Computed values

Ag4CuGaAs (space group P4/mmm) by r2SCAN meta-GGA → electronic DOS in a window of about ±0.2 eV centered on the Fermi energy 0.326 states/eV per atom
trigonal HfNbPtS6 (hafnium niobium platinum sulfide) (space group P3m1, No. 156), biaxial ε∥ = -1.5%, (0001) plane by rev-vdW-DF2 → electronic DOS in a window of about ±0.2 eV centered on the Fermi energy 0.281 states/eV per atom, energy relative to the unstrained structure 5.511 meV/atom, average of the two in-plane principal stresses (tension taken as positive) -2.894 GPa
tetragonal intermetallic NbMo2 (space group P4/mmm, No. 123) by rMS-RPBEl (remark: doubtful) → electronic DOS in a window of about ±0.2 eV centered on the Fermi energy 0.492 states/eV per atom
tetragonal Mg2ScGe (magnesium scandium germanide) (space group P4/mmm, No. 123) by DFT (PBEsol) → electronic DOS in a window of about ±0.2 eV centered on the Fermi energy 0.368 states/eV per atom, average band velocity magnitude at EF 6.332 10⁵ m/s, arithmetic mean of the Voigt and Reuss shear moduli 49.64 GPa, polycrystalline Young's modulus (Hill) 118.3 GPa, elastic stiffness coefficient c11 119.8 GPa, elastic stiffness coefficient c12 54.00 GPa
orthorhombic TiZrGe (titanium zirconium germanide) (space group Ima2, No. 46) by rev-vdW-DF2 → electronic DOS in a window of about ±0.2 eV centered on the Fermi energy 0.551 states/eV per atom
Nb2S (space group P4/nmm) by optB88-vdW → electronic DOS in a window of about ±0.2 eV centered on the Fermi energy 0.678 states/eV per atom
rhombohedral B5NAs4 (space group R3m, No. 160) by GFN1-xTB (tight binding) → electronic DOS in a window of about ±0.2 eV centered on the Fermi energy 0.030 states/eV per atom
cubic intermetallic HfPdRuGa (space group F-43m, No. 216) by DFT (PBEsol) → electronic DOS in a window of about ±0.2 eV centered on the Fermi energy 0.650 states/eV per atom, average band velocity magnitude at EF 4.128 10⁵ m/s, elastic stiffness coefficient c11 173.7 GPa, elastic stiffness coefficient c12 206.7 GPa, elastic stiffness coefficient c44 77.50 GPa
orthorhombic TaTiSi2 (tantalum titanium silicide) (space group Amm2, No. 38) by optB88-vdW → electronic DOS in a window of about ±0.2 eV centered on the Fermi energy 0.605 states/eV per atom, average band velocity magnitude at EF 3.865 10⁵ m/s
hcp Cd, at a pressure of 6 GPa by DFT (PBEsol) (remark: doubtful: the k-mesh, or the interpolation on it, may be too coarse) → electronic DOS in a window of about ±0.2 eV centered on the Fermi energy 0.282 states/eV per atom, average band velocity magnitude at EF 11.52 10⁵ m/s, directionally averaged bare plasma frequency 8.389 eV, basal-plane Drude plasma energy ħω_p 7.316 eV, unscreened plasma frequency along c 10.20 eV, direction-averaged ρλ 10.07 10⁻¹⁶ Ω m²
orthorhombic intermetallic Ru3Rh4Co (space group Amm2, No. 38) by DFT-LDA → electronic DOS in a window of about ±0.2 eV centered on the Fermi energy 1.316 states/eV per atom, largest single-site spin moment (m_max) 0.000 Bohr magnetons
BaCuSO6 (space group P312) by PBEsol+SOC → electronic DOS in a window of about ±0.2 eV centered on the Fermi energy 0.518 states/eV per atom, largest single-site spin moment (m_max) 0.342 Bohr magnetons, maximum absolute local orbital moment 0.021 Bohr magnetons